Calculations on Li2Ti4C5 [P-3m1, trigonal] with DFT-PBEsol yield an average volume per atom of 9.8 Å3/atom. Calculations on Ag4I2BrCl [I-42m] with r2SCAN+rVV10 shifted to the HSE06 gap yield a RI (long-wavelength limit) of 2.18, an optical permittivity ε_opt of 4.77, a n at 589 nm of 2.30, a Δn(λ → ∞) of 0.166, a 589 nm birefringence of 0.173 and a photon energy at which the direct absorption coefficient reaches 1 μm⁻¹ of 2.55 eV. Calculations on ordered Hf0.25Zr0.75O2 [P-1, triclinic] (for T = 600 K) with DFT-r2SCAN yield a lattice thermal conductivity κ_L in the a direction of 4.4 W m⁻¹ K⁻¹, a κ_L along b of 4.0 W m⁻¹ K⁻¹ and a LTC along the c-axis of 4.9 W m⁻¹ K⁻¹. With DFT-PBEsol, we obtain for Sc5N4 [R-3m, rhombohedral] a density of electronic states g(E) within roughly 0.4 eV on either side of the Fermi level of 0.314 states/eV per atom, a Voigt–Reuss–Hill shear modulus of 96.56 GPa, a Young's modulus (Voigt–Reuss–Hill average) of 239.3 GPa, a C11 of 348.0 GPa, a C12 of 83.45 GPa and a C13 of 61.56 GPa. Calculations on CdGeAsSb [Cc, monoclinic] (-1% biaxial strain parallel to (100)) with DFT-PBEsol yield an average volume per atom of 27.5 Å3/atom. Calculations on In4B2As3Sb3 [P3m1, trigonal] with DFT-r2SCAN (remark: doubtful: differences from other cells or methods may come from unequal k-meshes, smearings or other settings; without LO-TO splitting) yield a highest Γ-point phonon frequency of 599 cm⁻¹. With r2SCAN+rVV10 with HSE06 band edges, we obtain for interstitial Sn in SnPO3F [P2_1/c, monoclinic] a number of singly occupied orbitals in the +4 charge state of 0.00, a number of singly occupied orbitals in the +2 charge state of 0.00, a number of singly occupied orbitals in the 0 charge state of 0.00, a number of singly occupied orbitals in the -1 charge state of 1 and a number of singly occupied orbitals in the -2 charge state of 0.00. With DFT-HSE06, we obtain for GdAu2Si2 [P4/nmm, tetragonal] a magnetic moment of 1.42 μB per atom.